Computed values

KAgC2 [P4/mmm] was studied in DFT (r2SCAN), where its volume of the unit cell (4 atoms) equals 95.76 Å³.
Within PET-MAD-S 1.6 (machine-learned potential), W₇Ta [#12] is found to have a conventional cell volume of 258.6 Å³ and a number of formula units Z of 2.
Ga₄Co₉Tb₃ [#221] was studied in DFT (PBE), where its conventional cell volume (16 atoms) equals 230.7 Å³.
Within DFT (PBEsol), SnSeTe [#156] is found to have a unit cell volume of 80.71 Å³ and a number of formula units Z of 1.
Within r2SCAN+rVV10, TlSnBr5 [C2/c] is found to have a unit-cell volume of 929.6 Å³ and a number of atoms in the cell of 28.
Within HISS, GaCo₂YCa [#44] (remark: doubtful: it relaxed to a cell whose proportions differ from the given one's by over 8%) is found to have a unit cell volume (Z = 2) of 182.1 Å³.
Within r2SCAN+rVV10, AlSc3O6 [R3] is found to have a cell volume V (hexagonal axes, 30 atoms) of 321.6 Å³.
Ag₃MgSr₂Sb₄ [#115] was studied in r2SCAN+rVV10, where its cell volume V (Z = 1) equals 263.9 Å³.
Within PET-OMat-S (machine-learned potential), scheelite-type strontium molybdate(VI) is found to have a unit cell volume of 363.6 Å³, a number of atoms in the cell of 24 and a volume per atom of 15.15 Å³.
Within DFT (r2SCAN), Hf2V3Mn [R-3m] is found to have a cell volume V (hexagonal axes, 18 atoms) of 279.2 Å³.
BiSc₇O₄Te₈ [#107] was studied in DFT (r2SCAN), where its volume of the conventional unit cell equals 946.7 Å³, its number of atoms in the cell equals 40 and its volume per atom equals 23.67 Å³.
alpha-zirconium nitride bromide was studied in rev-vdW-DF2, where its volume of the conventional unit cell equals 129.8 Å³ and its number of formula units Z equals 2.
PtNb [#10] was studied in SevenNet-0 (machine-learned potential), where its volume of the unit cell (Z = 3) equals 100.1 Å³.
Within MS1, Heusler TiCo2Sn [Fm-3m] is found to have a unit cell volume (Z = 4) of 221.9 Å³ and a volume per atom of 13.87 Å³.
Within rSCAN, rock-salt PbTe [Fm-3m] is found to have a unit-cell volume (Z = 4) of 278.7 Å³.
Within r2SCAN+rVV10, C₁₂H₈MnN₂O₄ [#15] is found to have a unit cell volume (Z = 4) of 1039 Å³.